DFT results

PdSr2O3 (Immm, orthorhombic), p-type carriers | HSE06+SOC | thermoelectric power (TEP) at 600 K with doping of 1e+18 per cubic centimetre 780 uV/K | thermoelectric power (TEP) at 600 K with doping of 1e+19 per cubic centimetre 581 uV/K | thermoelectric power (TEP) at 600 K with doping of 1e+20 per cubic centimetre 383 uV/K | thermoelectric power (TEP) at 600 K with doping of 1e+21 per cubic centimetre 187 uV/K
barium cerate (Imma, orthorhombic), p-type carriers | HSE06+SOC | thermoelectric power (TEP) at 600 K with doping of 1e+18 per cubic centimetre 704 uV/K | thermoelectric power (TEP) at 600 K with doping of 1e+19 per cubic centimetre 507 uV/K | thermoelectric power (TEP) at 600 K with doping of 1e+20 per cubic centimetre 318 uV/K | thermoelectric power (TEP) at 600 K with doping of 1e+21 per cubic centimetre 167 uV/K
BiRbS2 (R-3m, rhombohedral), p-type carriers | r2SCAN+SOC (remark: The undoped crystal's own electrons and holes change the coefficient by 10 μV/K or more up to 10¹⁸ per cm³ at 900 K, and the second set's often at heavier doping and lower temperature too. Those values hang on the gap, and on giving electrons and holes the same relaxation time. r2SCAN usually makes a gap too narrow. HSE06 gives these bands a gap of 1.49 eV) | thermoelectric power (TEP) at 600 K with doping of 1e+18 per cubic centimetre 826 uV/K | thermoelectric power (TEP) at 600 K with doping of 1e+19 per cubic centimetre 628 uV/K | thermoelectric power (TEP) at 600 K with doping of 1e+20 per cubic centimetre 430 uV/K | thermoelectric power (TEP) at 600 K with doping of 1e+21 per cubic centimetre 230 uV/K
Al4CdSb4S (R3m, rhombohedral), p-type carriers | HSE06+SOC | thermoelectric power (TEP) at 600 K with doping of 1e+18 per cubic centimetre 446 uV/K | thermoelectric power (TEP) at 600 K with doping of 1e+19 per cubic centimetre 252 uV/K | thermoelectric power (TEP) at 600 K with doping of 1e+20 per cubic centimetre 102 uV/K
CZTS (I-4, tetragonal), electron carriers | HSE06+SOC | thermoelectric power (TEP) at 600 K with doping of 1e+18 per cubic centimetre -372 uV/K | thermoelectric power (TEP) at 600 K with doping of 1e+19 per cubic centimetre -188 uV/K | thermoelectric power (TEP) at 600 K with doping of 1e+20 per cubic centimetre -77 uV/K
ordered In0.75Al0.25As (P-43m, cubic), electron carriers | r2SCAN+SOC (remark: The undoped crystal's own electrons and holes change the coefficient by 10 μV/K or more up to 10¹⁸ per cm³ at 900 K, and the second set's often at heavier doping and lower temperature too. Those values hang on the gap, and on giving electrons and holes the same relaxation time. r2SCAN usually makes a gap too narrow. HSE06 gives these bands a gap of 0.93 eV) | thermoelectric power (TEP) at 600 K with doping of 1e+18 per cubic centimetre -228 uV/K | thermoelectric power (TEP) at 600 K with doping of 1e+19 per cubic centimetre -88 uV/K
spinel MgGa2O4 (Fd-3m), holes | r2SCAN+SOC | thermoelectric power (TEP) at 600 K with doping of 1e+18 per cubic centimetre 895 uV/K | thermoelectric power (TEP) at 600 K with doping of 1e+19 per cubic centimetre 697 uV/K | thermoelectric power (TEP) at 600 K with doping of 1e+20 per cubic centimetre 498 uV/K | thermoelectric power (TEP) at 600 K with doping of 1e+21 per cubic centimetre 302 uV/K
In6PtSi2O9 (Fm-3m, cubic), electron carriers | r2SCAN+SOC | thermoelectric power (TEP) at 600 K with doping of 1e+18 per cubic centimetre -563 uV/K | thermoelectric power (TEP) at 600 K with doping of 1e+19 per cubic centimetre -366 uV/K | thermoelectric power (TEP) at 600 K with doping of 1e+20 per cubic centimetre -180 uV/K | thermoelectric power (TEP) at 600 K with doping of 1e+21 per cubic centimetre -55 uV/K
AgInW2O8 (P2/c), holes | HSE06+SOC (remark: The holes are so heavy that they may hop rather than move in bands, which the calculation assumes) | thermoelectric power (TEP) at 600 K with doping of 1e+18 per cubic centimetre 822 uV/K | thermoelectric power (TEP) at 600 K with doping of 1e+19 per cubic centimetre 624 uV/K | thermoelectric power (TEP) at 600 K with doping of 1e+20 per cubic centimetre 426 uV/K | thermoelectric power (TEP) at 600 K with doping of 1e+21 per cubic centimetre 228 uV/K
NaGaH3BP2O10 (C2/c), holes | r2SCAN+SOC (remark: The holes are so heavy that they may hop rather than move in bands, which the calculation assumes) | thermoelectric power (TEP) at 600 K with doping of 1e+18 per cubic centimetre 844 uV/K | thermoelectric power (TEP) at 600 K with doping of 1e+19 per cubic centimetre 646 uV/K | thermoelectric power (TEP) at 600 K with doping of 1e+20 per cubic centimetre 447 uV/K | thermoelectric power (TEP) at 600 K with doping of 1e+21 per cubic centimetre 250 uV/K
As2Te3O11 (P-1, triclinic), electron carriers | HSE06+SOC | thermoelectric power (TEP) at 600 K with doping of 1e+18 per cubic centimetre -624 uV/K | thermoelectric power (TEP) at 600 K with doping of 1e+19 per cubic centimetre -426 uV/K | thermoelectric power (TEP) at 600 K with doping of 1e+20 per cubic centimetre -231 uV/K | thermoelectric power (TEP) at 600 K with doping of 1e+21 per cubic centimetre -79 uV/K
In3AlN4 (Cm), electrons | HSE06+SOC | thermoelectric power (TEP) at 600 K with doping of 1e+18 per cubic centimetre -338 uV/K | thermoelectric power (TEP) at 600 K with doping of 1e+19 per cubic centimetre -158 uV/K | thermoelectric power (TEP) at 600 K with doping of 1e+20 per cubic centimetre -49 uV/K
ThSiSe (I4/mmm, tetragonal), p-type carriers | HSE06+SOC | thermoelectric power (TEP) at 600 K with doping of 1e+19 per cubic centimetre 33 uV/K
PrSF (P4/nmm, tetragonal), electron carriers | r2SCAN+SOC | thermoelectric power (TEP) at 600 K with doping of 1e+18 per cubic centimetre -480 uV/K | thermoelectric power (TEP) at 600 K with doping of 1e+19 per cubic centimetre -285 uV/K | thermoelectric power (TEP) at 600 K with doping of 1e+20 per cubic centimetre -114 uV/K
GaMg2SbN4 (Pmn2_1, orthorhombic), electron carriers | r2SCAN+SOC | thermoelectric power (TEP) at 600 K with doping of 1e+18 per cubic centimetre -379 uV/K | thermoelectric power (TEP) at 600 K with doping of 1e+19 per cubic centimetre -192 uV/K | thermoelectric power (TEP) at 600 K with doping of 1e+20 per cubic centimetre -62 uV/K
Nb2FePdSn2 (I-42d), electrons | r2SCAN+SOC (remark: The undoped crystal's own electrons and holes change the coefficient by 10 μV/K or more up to 10¹⁸ per cm³ at 600 K and up to 10¹⁹ at 900 K, and the second set's often at heavier doping and lower temperature too. Those values hang on the gap, and on giving electrons and holes the same relaxation time. HSE06 gives these bands a gap of 0.81 eV) | thermoelectric power (TEP) at 600 K with doping of 1e+18 per cubic centimetre -446 uV/K | thermoelectric power (TEP) at 600 K with doping of 1e+19 per cubic centimetre -475 uV/K | thermoelectric power (TEP) at 600 K with doping of 1e+20 per cubic centimetre -286 uV/K | thermoelectric power (TEP) at 600 K with doping of 1e+21 per cubic centimetre -119 uV/K
In3AgSe5 (P1, triclinic), p-type carriers | HSE06+SOC | thermoelectric power (TEP) at 600 K with doping of 1e+18 per cubic centimetre 596 uV/K | thermoelectric power (TEP) at 600 K with doping of 1e+19 per cubic centimetre 401 uV/K | thermoelectric power (TEP) at 600 K with doping of 1e+20 per cubic centimetre 226 uV/K | thermoelectric power (TEP) at 600 K with doping of 1e+21 per cubic centimetre 96 uV/K
pabstite (SnBaSi3O9), electron carriers | HSE06+SOC | thermoelectric power (TEP) at 600 K with doping of 1e+18 per cubic centimetre -496 uV/K | thermoelectric power (TEP) at 600 K with doping of 1e+19 per cubic centimetre -300 uV/K | thermoelectric power (TEP) at 600 K with doping of 1e+20 per cubic centimetre -125 uV/K
InScTe3 (Cmc2_1, orthorhombic), electron carriers | HSE06+SOC | thermoelectric power (TEP) at 600 K with doping of 1e+18 per cubic centimetre -610 uV/K | thermoelectric power (TEP) at 600 K with doping of 1e+19 per cubic centimetre -412 uV/K | thermoelectric power (TEP) at 600 K with doping of 1e+20 per cubic centimetre -216 uV/K | thermoelectric power (TEP) at 600 K with doping of 1e+21 per cubic centimetre -59 uV/K
rhombohedral silver bismuth selenide (R-3m, rhombohedral), electron carriers | HSE06+SOC | thermoelectric power (TEP) at 600 K with doping of 1e+18 per cubic centimetre -70 uV/K | thermoelectric power (TEP) at 600 K with doping of 1e+19 per cubic centimetre -271 uV/K | thermoelectric power (TEP) at 600 K with doping of 1e+20 per cubic centimetre -134 uV/K | thermoelectric power (TEP) at 600 K with doping of 1e+21 per cubic centimetre -61 uV/K
CuPS3 (P42/mnm), holes | HSE06+SOC | thermoelectric power (TEP) at 600 K with doping of 1e+18 per cubic centimetre 745 uV/K | thermoelectric power (TEP) at 600 K with doping of 1e+19 per cubic centimetre 547 uV/K | thermoelectric power (TEP) at 600 K with doping of 1e+20 per cubic centimetre 350 uV/K | thermoelectric power (TEP) at 600 K with doping of 1e+21 per cubic centimetre 165 uV/K
PbSn3Te4 (Pm-3m), holes | HSE06+SOC | thermoelectric power (TEP) at 600 K with doping of 1e+18 per cubic centimetre 32 uV/K | thermoelectric power (TEP) at 600 K with doping of 1e+19 per cubic centimetre 65 uV/K | thermoelectric power (TEP) at 600 K with doping of 1e+20 per cubic centimetre 137 uV/K | thermoelectric power (TEP) at 600 K with doping of 1e+21 per cubic centimetre 67 uV/K
TaSr2N3 (C2/c, monoclinic), electron carriers | HSE06+SOC | thermoelectric power (TEP) at 600 K with doping of 1e+18 per cubic centimetre -725 uV/K | thermoelectric power (TEP) at 600 K with doping of 1e+19 per cubic centimetre -527 uV/K | thermoelectric power (TEP) at 600 K with doping of 1e+20 per cubic centimetre -330 uV/K | thermoelectric power (TEP) at 600 K with doping of 1e+21 per cubic centimetre -143 uV/K
erbium niobate (C2/c, monoclinic), p-type carriers | r2SCAN+SOC | thermoelectric power (TEP) at 600 K with doping of 1e+18 per cubic centimetre 745 uV/K | thermoelectric power (TEP) at 600 K with doping of 1e+19 per cubic centimetre 547 uV/K | thermoelectric power (TEP) at 600 K with doping of 1e+20 per cubic centimetre 351 uV/K | thermoelectric power (TEP) at 600 K with doping of 1e+21 per cubic centimetre 175 uV/K